First-principles data

Calculations on ZrSnSi2O8 [I-4] with SevenNet-0 (machine-learned potential) yield a unit cell volume of 242.9 Å³ and a number of formula units Z of 2.

Calculations on Mg6AlIn [P4/mmm] with PBEsol yield a conventional cell volume of 170.9 Å³ and a number of formula units Z of 1.

With r2SCAN, we obtain for HfReSi [P-62m] a unit-cell volume (Z = 3) of 140.7 Å³.

Calculations on CoICl [Pna2_1] with r2SCAN yield a unit-cell volume of 395.9 Å³, a number of atoms in the cell of 12 and a volume per atom of 32.99 Å³.

With WC, we obtain for VTa3 [P4/mmm] a unit cell volume of 66.61 Å³ and a number of formula units Z of 1.

With PET-MAD-S 1.6+D3(BJ) (machine-learned potential), we obtain for ordered Sb2S0.5SeTe1.5 [Cm] a cell volume V (20 atoms) of 591.7 Å³.

Calculations on RbBeAs [P6_3/mmc] with r2SCAN+rVV10 yield a cell volume V of 144.5 Å³ and a number of atoms in the cell of 6.

Calculations on Ag2CaSnS4 [I-42m] with MS0 yield a cell volume (Z = 2) of 413.7 Å³.

With r2SCAN+rVV10, we obtain for Ta3TeI7 [P6_3mc] a unit-cell volume (22 atoms) of 705.3 Å³ and a volume per atom of 32.06 Å³.

Calculations on Ag2MoO4 [Fd-3m] with PBEsol yield a unit cell volume of 783.0 Å³ and a number of atoms in the cell of 56.

With EAM (force field), we obtain for Co4Pt3 [I4/mmm] a cell volume V of 176.5 Å³ and a number of formula units Z of 2.

Calculations on Ti4Si3Ge [Cmmm] with r2SCAN yield a volume of the conventional unit cell of 237.0 Å³, a number of atoms in the cell of 16 and a volume per atom of 14.81 Å³.

Calculations on Ni [Im-3m] with PBEsol yield a unit cell volume (2 atoms) of 20.91 Å³.

With PET-OMat-S (machine-learned potential), we obtain for LaNi2BiSi [I4mm] a unit cell volume of 195.0 Å³ and a number of formula units Z of 2.

With r2SCAN, we obtain for YIrPO [P4/nmm] a unit cell volume (8 atoms) of 124.8 Å³.

With PET-OMat-S (machine-learned potential), we obtain for CSi2 [P3m1] a unit cell volume of 150.2 Å³ and a number of atoms in the cell of 12.